DFT results

Li₂Ba₂CS (space group P-6m2)
functional: PBEsol
unit-cell volume (6 atoms): 127.2 Å³

alpha′-FeCo
functional: EAM (force field)
unit-cell volume: 22.75 Å³
number of formula units Z: 1

Sr2CoIr (space group R3m)
functional: r2SCAN+rVV10
unit-cell volume (hexagonal axes, Z = 3): 361.3 Å³

Ni₂La₂GeSi (space group P4mm)
functional: r²SCAN
unit-cell volume: 123.5 Å³
number of atoms in the cell: 6

TiZrSrBaO₆ (space group F-43m)
functional: PBEsol
unit-cell volume: 527.8 Å³
number of formula units Z: 4
volume per atom: 13.19 Å³

Cd₃PSb (space group Cmme)
functional: PBE
unit-cell volume: 550.2 Å³
number of formula units Z: 4
volume per atom: 27.51 Å³

GeSb₂Se₄ (space group R-3m)
functional: PBEsol
unit-cell volume (hexagonal axes, Z = 3): 492.6 Å³
volume per atom: 23.46 Å³

RuZr₃Ba₂₄O₃₁S (space group P4mm)
functional: r²SCAN
unit-cell volume: 1257 Å³
number of atoms in the cell: 60

silver copper oxide AgCuO₂ (space group C2)
functional: r2SCAN+U
unit-cell volume (Z = 4): 200.2 Å³

intermetallic Mg₈Ag₆Sn (space group R-3)
functional: r²SCAN
unit-cell volume (hexagonal axes, 45 atoms): 944.0 Å³

lead cadmium mercury selenide Pb₂CdHgSe₄ (space group I-42m)
functional: PET-OMAD-S (machine-learned potential)
unit-cell volume: 533.3 Å³
number of atoms in the cell: 16

ScV2Ga4 (space group I4/mmm)
functional: r2SCAN+rVV10
unit-cell volume: 212.2 Å³
number of formula units Z: 2

potassium tetrasilicate (space group P-1)
functional: HSE06
unit-cell volume: 492.3 Å³
number of atoms in the cell: 30

intermetallic IrCuAl₂ (space group P4/mmm)
functional: PBEsol
unit-cell volume (4 atoms): 52.89 Å³
volume per atom: 13.22 Å³

Al₂BN₃ (space group Pm)
functional: r²SCAN
unit-cell volume (Z = 4): 238.6 Å³

YSc2Te3 (space group P63/mmc)
functional: r²SCAN
unit-cell volume: 322.2 Å³
number of atoms in the cell: 12

ordered CdSe₀.₅Te₀.₅ (space group R3m)
functional: MACE-MPA-0 (machine-learned potential)
unit-cell volume (hexagonal axes): 400.8 Å³
number of atoms in the cell: 12

intermetallic CaCu₂Sn₂ (space group P4/nmm)
functional: PBEsol
unit-cell volume (Z = 2): 205.3 Å³

stetindite (cerium(IV) silicate)
functional: MACE-MPA-0 (machine-learned potential)
unit-cell volume (24 atoms): 313.1 Å³
volume per atom: 13.04 Å³

intermetallic Co₆Pd₃PtNi₆ (space group Fmm2)
functional: r²SCAN
unit-cell volume: 764.4 Å³
number of atoms in the cell: 64
volume per atom: 11.94 Å³

ZnPb₃STe₃ (space group R3m)
functional: r²SCAN
unit-cell volume (hexagonal axes): 918.4 Å³
number of formula units Z: 3

Ag₂GeSeTe₂ (space group Cmc2₁)
functional: r²SCAN
unit-cell volume: 704.3 Å³
number of atoms in the cell: 24
volume per atom: 29.35 Å³

bismuth oxide (space group Pbcn)
functional: r²SCAN
unit-cell volume: 352.6 Å³
number of atoms in the cell: 20

strontium protactinium nitride SrPaN₂ (space group P6₃/mmc)
functional: PBEsol
unit-cell volume (Z = 2): 131.1 Å³

TiBaAsPS₈ (space group P3)
functional: r²SCAN
unit-cell volume (Z = 1): 273.2 Å³

ZrNiP2 (space group P4/nmm)
functional: r²SCAN
unit-cell volume (8 atoms): 115.8 Å³
volume per atom: 14.48 Å³

GdB6 (space group Pm-3m)
functional: r2SCAN+rVV10
unit-cell volume (7 atoms): 68.60 Å³

CsAuS (space group Cmcm)
functional: TM
unit-cell volume: 380.1 Å³
number of formula units Z: 4
volume per atom: 31.68 Å³

potassium chromite (space group C2/m)
functional: PBE
unit-cell volume: 97.99 Å³
number of atoms in the cell: 8

hafnium tungsten nitride HfW₂N₂ (space group Immm)
functional: HISS+SOC
unit-cell volume (Z = 2): 117.4 Å³

Ga₅NPAs₃ (space group Imm2)
functional: r²SCAN
unit-cell volume (Z = 2): 391.0 Å³

silver gold telluride Ag₃AuTe₂ (space group Ibam)
functional: r2SCAN+rVV10
unit-cell volume (24 atoms): 587.8 Å³
volume per atom: 24.49 Å³